{"formula": "trigonal Mg2CdSb2", "sg": "P3m1, trigonal", "xc": "r2SCAN", "r2SCAN band gap without spin-orbit coupling [eV]": 0.14}
{"formula": "cubic K2TlRhF6", "sg": "Fm-3m, cubic", "xc": "r2SCAN", "r2SCAN band gap without spin-orbit coupling [eV]": 2.59}
{"formula": "rhombohedral ordered CsI0.375Br0.625", "sg": "R-3m, rhombohedral", "xc": "r2SCAN", "r2SCAN band gap without spin-orbit coupling [eV]": 4.60}
{"formula": "rhombohedral YSbO3", "sg": "R3m, rhombohedral", "xc": "r2SCAN", "r2SCAN band gap without spin-orbit coupling [eV]": 4.00}
{"formula": "orthorhombic Li4Ca2ThAs4", "sg": "Immm, orthorhombic", "xc": "r2SCAN", "r2SCAN band gap without spin-orbit coupling [eV]": 0.52}
{"formula": "orthorhombic AgScZrS4", "sg": "Imma, orthorhombic", "xc": "r2SCAN", "r2SCAN band gap without spin-orbit coupling [eV]": 0.83}
{"formula": "triclinic C15H14Br2O4", "sg": "P-1, triclinic", "xc": "r2SCAN", "r2SCAN band gap without spin-orbit coupling [eV]": 2.70}
{"formula": "triclinic C6H16F2N2O6SU", "sg": "P-1, triclinic", "xc": "r2SCAN", "r2SCAN band gap without spin-orbit coupling [eV]": 2.69}
{"formula": "tetragonal ordered CuIn0.5Al0.5Te2", "sg": "I-4, tetragonal", "xc": "r2SCAN", "r2SCAN band gap without spin-orbit coupling [eV]": 1.00}
{"formula": "V3SbO9", "sg": "Cc", "xc": "r2SCAN", "r2SCAN band gap without spin-orbit coupling [eV]": 2.15}
{"formula": "monoclinic AlP2O6F", "sg": "C2/c, monoclinic", "xc": "r2SCAN", "r2SCAN band gap without spin-orbit coupling [eV]": 6.54}
{"formula": "NaBaYWO6", "sg": "F-43m", "xc": "r2SCAN", "r2SCAN band gap without spin-orbit coupling [eV]": 2.95}
{"formula": "tetragonal ZnGaAlS4", "sg": "I-4, tetragonal", "xc": "r2SCAN", "r2SCAN band gap without spin-orbit coupling [eV]": 3.50}
{"formula": "WP4O13", "sg": "P-1", "xc": "r2SCAN", "r2SCAN band gap without spin-orbit coupling [eV]": 2.38}
{"formula": "BaHI", "sg": "P4/nmm", "xc": "r2SCAN", "r2SCAN band gap without spin-orbit coupling [eV]": 3.10}